Calculated properties

Formula, Symmetry, Theory, Result
V6AlSn intermetallic, Pm-3, DFT (r2SCAN), conventional cell volume 120.6 Å³; number of formula units Z 1
Mg2GeO4, Imma, GAM, conventional cell volume 595.4 Å³; number of atoms in the cell 56
zirconium antimonide Zr5Sb3, P6_3/mcm, r2SCAN+rVV10, conventional cell volume (Z = 2) 357.6 Å³; volume per atom 22.35 Å³
BaCO3, R32, hybrid DFT (HSE06), "conventional cell volume (hexagonal axes, 15 atoms) 255.6 Å³; volume per atom 17.04 Å³"
sodium iron tin oxide NaFeSnO4, Pmc2_1, r2SCAN+U, conventional cell volume 315.6 Å³; number of atoms in the cell 28; volume per atom 11.27 Å³
TiRh3 intermetallic, P6_3/mmc, SevenNet-0 (machine-learned potential), conventional cell volume (Z = 2) 115.5 Å³
vanadium boride V2B5, P6/mmm, DFT (r2SCAN), conventional cell volume (Z = 2) 107.2 Å³
In2Ga2AsSbP2, Pm, hybrid DFT (HSE06), conventional cell volume 205.3 Å³; number of formula units Z 1